First-principles data

formula	symmetry	method	result
MoFe4Rh	No. 216	r2SCAN	unit cell volume 302.6 Å³; number of atoms in the cell 24
CsHF2	No. 166	vdW-DF	unit cell volume (hexagonal axes) 287.6 Å³; number of formula units Z 3
AuPdIn	No. 194	MACE-MPA-0 (machine-learned potential)	unit cell volume (6 atoms) 109.5 Å³; volume per atom 18.26 Å³
InAl5As3Bi3	No. 156	rev-vdW-DF2	unit cell volume (Z = 1) 346.8 Å³; volume per atom 28.90 Å³
Ag2Mg2CO	No. 160	PBE	unit cell volume (hexagonal axes, Z = 3) 266.6 Å³
Mg2Nb2S7	No. 12	SevenNet-0 (machine-learned potential)	unit cell volume 552.5 Å³; number of atoms in the cell 22
WPtMo2S8	No. 187	r²SCAN+D3(BJ)	unit cell volume 219.0 Å³; number of atoms in the cell 12
WMo2Si6	C222	PET-OMAD-S+D3(BJ) (machine-learned potential)	unit cell volume 230.9 Å³; number of atoms in the cell 18; volume per atom 12.83 Å³
NbTiN	No. 129	HSE06	unit cell volume 76.79 Å³; number of formula units Z 2
Hf3TaC2N2	No. 123	r2SCAN	unit cell volume (8 atoms) 93.52 Å³; volume per atom 11.69 Å³
GaAl2BAs4	No. 8	SevenNet-l3i5 (machine-learned potential)	unit cell volume (Z = 2) 337.5 Å³; volume per atom 21.09 Å³
SnTe	No. 63	rev-vdW-DF2	unit cell volume (8 atoms) 254.7 Å³
LaY4AlO9	No. 8	PBEsol	unit cell volume (Z = 2) 405.1 Å³; volume per atom 13.50 Å³
Co3Ni4Cu	No. 139	r2SCAN	unit cell volume 172.6 Å³; number of formula units Z 2
Ni2MnGeO6	No. 33	r²SCAN+U	unit cell volume 401.6 Å³; number of formula units Z 4
Ba3MnP3	No. 64	PBE	unit cell volume 1699 Å³; number of formula units Z 8; volume per atom 30.34 Å³
Ga3PAs2	No. 186	GFN1-xTB (tight binding)	unit cell volume (Z = 2) 281.4 Å³; volume per atom 23.45 Å³
Ca4Fe14O25	No. 5	r²SCAN+U	unit cell volume 991.6 Å³; number of atoms in the cell 86
C5FeO5	No. 15	r²SCAN+D3(BJ)	unit cell volume (44 atoms) 661.7 Å³
VMoH	No. 8	AM05	unit cell volume 61.63 Å³; number of atoms in the cell 6
La2NiO4	I4/mmm	r²SCAN+U	unit cell volume (14 atoms) 189.0 Å³; volume per atom 13.50 Å³
La8Au2Ga	No. 12	r2SCAN	unit cell volume (22 atoms) 687.7 Å³
BaLaCuS2Te	No. 63	PBEsol	unit cell volume 685.9 Å³; number of formula units Z 4
Cu	Fd-3m	PET-MAD-S 1.6 (machine-learned potential)	unit cell volume (24 atoms) 291.5 Å³
CdHgS2	P3m1	PBEsol	unit cell volume 100.4 Å³; number of atoms in the cell 4; volume per atom 25.11 Å³
Sr4MgS5	I4/mmm	r2SCAN	unit cell volume (20 atoms) 518.7 Å³
Ti4Au2C2N	No. 164	r2SCAN	unit cell volume (Z = 1) 112.4 Å³
LuAu2	No. 139	PBEsol	unit cell volume (6 atoms) 115.6 Å³
Zn4TeSe2S	No. 121	HSE06	unit cell volume 378.2 Å³; number of atoms in the cell 16
SrPt3Ga4	No. 123	N12	unit cell volume (Z = 1) 150.5 Å³; volume per atom 18.82 Å³
LiSrCuO2	No. 8	r2SCAN	unit cell volume 2068 Å³; number of atoms in the cell 150; volume per atom 13.79 Å³
Cd3Zn3SSe5	No. 156	PET-OMAD-S (machine-learned potential)	unit cell volume 295.5 Å³; number of formula units Z 1